First-principles data

| Crystal | Space group | Method | DD-r2SCANH minimum direct gap minus fundamental gap [eV] |
|---|---|---|---|
| La3AlO6 | Cmc2_1 | DD-r2SCANH with spin-orbit coupling | 0.06 |
| lithium strontium orthosilicate | P3_121 | DD-r2SCANH with spin-orbit coupling | 0.21 |
| Be2Al2O5 | Cm | DD-r2SCANH | 0.10 |
| Be5CO5 | Imm2 | DD-r2SCANH | 0.00 |
| calcium metaborate | P2_1 | DD-r2SCANH | 0.06 |
| YScSe3 | Fddd | DD-r2SCANH with spin-orbit coupling | 0.12 |
| margarosanite (Ca2PbSi3O9) | - | DD-r2SCANH with spin-orbit coupling | 0.00 |
| AgAlSnTe4 | I-4 | DD-r2SCANH with spin-orbit coupling | 0.43 |
| MgBe2Te3 | Imm2 | DD-r2SCANH with spin-orbit coupling | 0.42 |
| carbon dioxide | P4_2/mnm | DD-r2SCANH | 0.57 |
| ordered Hg0.5Cd0.5O | R-3m | DD-r2SCANH with spin-orbit coupling | 0.02 |